CsRbNiO2 [Cmcm] was studied in DFT (LDA), where its magnetization M equals 0.4 μB per atom.
Within DFT-PBEsol, IrAsS [Pca2_1] is found to have a lowest zone-centre optic mode frequency (negative when imaginary) of 126.9 cm⁻¹, a mean electronic dielectric constant ε∞ of 15.34, an average lattice thermal conductivity at 300 K of 38.98 W/m-K, an orientation-averaged phonon thermal conductivity at 300 K for isotopically pure material of 39.46 W/m-K and a n_avg (long-wavelength limit, mean over directions) of 3.917.
La3Cu2Sn4 [C2/m] was studied in DFT-r2SCAN, where its Fermi-level density of states equals 0.47 per eV per atom.
CoFeAlS4 [P4_122] was studied in r²SCAN shifted to the HSE06 gap, where its index of refraction at 589 nm for light polarized perpendicular to the c-axis equals 3.84 and its refractive index n in the crystallographic c direction at λ = 589 nm equals 3.58.
Bi2CoMnO6 [C2/c] was studied in r²SCAN+U, where its mass density equals 8.74 g/cm^3 and its formation energy with respect to competing phases equals 22 meV per atom.
Within DFT-r2SCAN, LiRuGa2 [Fm-3m] is found to have a heat of formation of -0.4 eV per atom.
Within r²SCAN+rVV10, CsK2CeBr8 [P2/m] is found to have a Cs 5p orbital occupancy per atom of 6.0, a band center ε_5p − EF of occupied Cs states of -7.70 eV, a K 3p orbital occupancy per atom of 6.0, a band center ε_3p − EF of occupied K states of -13.21 eV and a Ce 5d orbital occupancy per atom of 2.1.
Within DFT-r2SCAN, V3Ru [Fm-3m] is found to have a Fermi-level density of states of 0.51 per eV per atom.
Within DFT-HSE06, ZnAl2SnN4 [Pm] is found to have an effective mass of electrons of 0.22 m_0.
Ga2SiO [I-42d] was studied in SevenNet-l3i5 (machine-learned potential), where its V/N equals 17 Å³/atom.
Within DFT-r2SCAN, SrSF [Cmce] is found to have a mean phonon frequency ⟨ω⟩ for Sr atoms of 131 cm⁻¹, a mean phonon frequency ⟨ω⟩ for S atoms of 223 cm⁻¹ and a mean phonon frequency ⟨ω⟩ for F atoms of 235 cm⁻¹.
ThCr2Si2-type LaCo2P2 was studied in DFT-r2SCAN, where its magnitude of the Co quadrupole coupling constant equals 13.7 MHz, its highest Co NQR frequency equals 2.94 MHz, its EFG Vzz (P) equals 1.79 ×10²¹ V/m² and its EFG asymmetry (P) equals 0.00.
PbMgSe2 [Pmc21] was studied in DFT-PBEsol, where its heat of formation equals -0.8 eV per atom.
Within r²SCAN+rVV10, a-Nb0.73Al0.21Ti0.06O2.26 (remark: a learned potential made the glass) is found to have a ρ of 4.146 g/cm^3, a Young's modulus of elasticity of 79.2 GPa, an average coordination number of the cations of 5.33, a mean bond length of 1.929 Å and a formation energy per atom of -2.92 eV per atom.
Within DFT-r2SCAN, alpha-MoGe2 is found to have a Fermi-level density of states of 0.099 per eV per atom.
GdRu2Ge2 [I4/mmm] was studied in DFT-r2SCAN, where its Ge 4s orbital occupancy per atom equals 1.3, its band center ε_4s − EF of occupied Ge states equals -9.30 eV, its Ge 4p orbital occupancy per atom equals 2.8 and its band center ε_4p − EF of occupied Ge states equals -3.50 eV.